Computed values

[PBEsol] Ag2Y3La [P4/mmm] (remark: without LO-TO splitting): highest zone-center phonon = 142 cm⁻¹
[MACE-MPA-0 (machine-learned potential)] Ta2As2SO [P-1] (remark: doubtful: it relaxed to a cell whose proportions differ from the given one's by over 8%; without LO-TO splitting): highest zone-center phonon = 550 cm⁻¹
[r²SCAN] Rb2GaScO4 [P2/m], on the lattice of K2GaScO4 (remark: without LO-TO splitting): highest zone-center phonon = 596 cm⁻¹
[MACE-MPA-0 (machine-learned potential)] Zn2VO4 [C2/m] (remark: without LO-TO splitting): highest zone-center phonon = 649 cm⁻¹
[PET-OMat-S (machine-learned potential)] Y4Li2InGa [R-3m] (remark: without LO-TO splitting): highest zone-center phonon = 301 cm⁻¹
[PBEsol] LiLa2NbO6 [P21/c], -1% biaxial strain in the (001) plane (remark: without LO-TO splitting): highest zone-center phonon = 712 cm⁻¹
[r2SCAN+rVV10] Ba3SnS4 [Pmm2] (remark: without LO-TO splitting): highest zone-center phonon = 246 cm⁻¹
[r²SCAN] MnCu2SiSe4 [I-42m], +1.6% biaxial strain in the (001) plane, other dimensions held (remark: without LO-TO splitting): highest zone-center phonon = 386 cm⁻¹
[PET-MAD-S 1.6 (machine-learned potential)] ZnBaOS [P3m1] (remark: without LO-TO splitting): highest zone-center phonon = 543 cm⁻¹
[r²SCAN] ordered Al0.25In0.75P0.5As0.25Sb0.25 [P1], +2% uniaxial strain along [010] (remark: without LO-TO splitting): highest zone-center phonon = 401 cm⁻¹